Calculated properties

1. orthorhombic W2O3(PO4)2 (Pnma), substitutional antimony on the tungsten site, Wyckoff position 4c at (0.2, 0.25, 0.6): r²SCAN with HSE06 band edges emission width at 300 K (hole capture at charge -1) 0.76 eV
2. orthorhombic BaSbO(BO3) (Pnma), substitutional fluorine on the oxygen site, Wyckoff position 4c at (0.41, 0.25, 0.58): r²SCAN with HSE06 band edges emission width at 300 K (hole capture at charge -1) 0.71 eV
3. InPS4 (I-4), S vacancy: r²SCAN with HSE06 band edges (remark: further charges may be stable) emission width at 300 K (hole capture at charge -1) 0.47 eV
4. LiNbO3-type MgTiO3 (R3c), O vacancy: r²SCAN with HSE06 band edges (remark: further charges may be stable) emission width at 300 K (hole capture at charge +1) 0.64 eV
5. beta-Y2Si2O7, vacancy on the silicon sublattice: r²SCAN with HSE06 band edges (remark: further charges may be stable) emission width at 300 K (hole capture at charge -4) 0.57 eV
6. trigonal LiInMo3O8 (P3m1), substitutional niobium on the molybdenum site: r²SCAN with HSE06 band edges emission width at 300 K (hole capture at charge -1) 0.47 eV
7. orthorhombic Ba3Sr4O7 (Immm), vacancy on the barium sublattice, Wyckoff site 4i, x = 0, y = 0, z = 0.15: r²SCAN with HSE06 band edges (remark: further charges may be stable) emission width at 300 K (electron capture at charge -1) 0.53 eV
8. 4H-SiC (P63mc), Li on Si's site, site 2a at 0 0 0: DD-RSH-CAM emission width at 300 K (hole capture at charge -2) 0.41 eV